[AMSET (on r2SCAN's bands)] CsErO2 (P6_3/mmc, #194), wavelength: 193, thickness: 1000, diameter: 30, bias: 2, gap: HSE06, bands: semilocal: μ_e in the photodiode = 48.0 cm²/(V s), mobility μ_p of holes in the photodiode material = 7.9 cm²/(V s)
[HSE06] C14H10O2N2Cl2 (P-1, #2): theoretical minimum direct energy gap = 2.72 eV, theoretical band-gap energy (incl. SOC) = 2.60 eV
[GGA-PBEsol] RuSi (Pnma, #62): lowest ω_opt(Γ) (< 0 if imaginary) = 133.3 cm-1
[r2SCAN+rVV10] In2BiAs(110) (I-42d, #122), terminated by In over BiAs: isotropic surface stress f (tensile positive) = 0.6 N/m
[r²SCAN] Bi2Cu2ZrO4Se2 (I4/mmm, #139): valence-band hole effective mass within the ab plane = 0.87 m0, c-axis hole effective mass = 0.98 m0
[r2SCAN with spin–orbit coupling] CsLaCdTe3 (Cmcm, #63): Seebeck coefficient S_b of the undoped material at 900 K = 539 uV/K, intrinsic S_cc(900 K) = -304 uV/K
[r²SCAN] Ni4Sb (Imma): nickel 3d density of states at the Fermi energy per eV per nickel atom = 1.02, antimony 5s density of states at the Fermi energy per eV per antimony atom = 0.042, antimony 5p density of states at the Fermi energy per eV per antimony atom = 0.30
[r2SCAN+D3(BJ)] filled β-Mn-type Mo3Pd2N, O substituting for N (O_N), 1 of 4 replaced: average DOS within approximately ±0.4 eV of the Fermi level = 0.482 states/eV per atom
[HSE06] Co2Ni5Cu2 (C2/m, #12): theoretical E_gap = 0.00 eV
[r²SCAN] Ir3Au (P4/mmm, #123): formation energy per atom = 0.20 eV per atom
[GGA-PBEsol] C54 NbSi2 (Fddd, #70) (remark: without LO-TO splitting): highest-frequency Γ mode without LO–TO splitting = 413 cm-1
[r2SCAN with spin–orbit coupling] Na2TlGaSe4 (I-42m, #121): valence-band spin-splitting energy = 22 meV, conduction-band spin splitting Δ_c = 2 meV